{"formula": "Pt5Ge2", "sg": "P4/mmm", "xc": "r²SCAN", "unscreened Drude plasma energy [eV]": 2.44, "lowest bulk plasmon energy [eV]": 22.43, "solar energy absorption of an opaque layer [%]": 38, "VLT (10 nm film) [%]": 10, "hyperbolic spectral bandwidth Δ(ħω) [eV]": 0.00, "interband ε2 averaged over 800–2500 nm": 26}
{"formula": "CaGeSi", "sg": "R-3m", "xc": "r²SCAN", "unscreened Drude plasma energy [eV]": 2.69, "minimum Drude plasma frequency over polarization directions [eV]": 2.09, "lowest bulk plasmon energy [eV]": 0.68, "interband absorption edge [eV]": 0.89, "transparency window width above the plasmon energy [eV]": 0.20, "solar energy absorption of an opaque layer [%]": 59}
{"formula": "MgPd6As4", "sg": "P-6m2", "xc": "r²SCAN", "unscreened Drude plasma energy [eV]": 3.39, "minimum Drude plasma frequency over polarization directions [eV]": 2.89, "lowest bulk plasmon energy [eV]": 16.50, "plasmonic figure of merit −ε′/ε″ at 633 nm": 0.30, "solar energy absorption of an opaque layer [%]": 41, "VLT (10 nm film) [%]": 32}
{"formula": "Sc5P4S", "sg": "I4/m", "xc": "r²SCAN", "unscreened Drude plasma energy [eV]": 3.71, "minimum Drude plasma frequency over polarization directions [eV]": 3.66, "lowest bulk plasmon energy [eV]": 0.97, "transparency window width above the plasmon energy [eV]": 0.00, "solar energy absorption of an opaque layer [%]": 61, "VLT (10 nm film) [%]": 37}